First-principles data

formula	space group	functional	relative permittivity ε<sub>r</sub> (electronic contribution, averaged over directions)	n<sub>avg</sub> (long-wavelength limit, mean over directions)	optical birefringence (extraordinary minus ordinary)	expt.
TiO<sub>2</sub>	P4<sub>2</sub>/nmc	PBE	7.860	2.804	-0.481	TiO2 (anatase, I41/amd): refractive index 2.5 (visible light, approximate average value); TiO2 (rutile, P42/mnm): electronic permittivity 7.37 (weighted mean over directions), size of the birefringence 0.287 (visible)